First-principles data

Calculations on orthorhombic BaCa₂Zn₁₁ [Immm] (+2.25% [001]/[100] shear strain) with PBEsol yield an average DOS within approximately ±0.4 eV of the Fermi level of 0.359 states/eV per atom, a strain-induced change in total energy of 0.684 meV atom⁻¹ and a shear stress τ of 0.515 GPa.
Calculations on HgTeS3 [P21/c] with HSE06 yield a calculated smallest direct band-gap energy E_g,dir of 2.65 eV and a calculated E_g (with SOC) of 2.53 eV.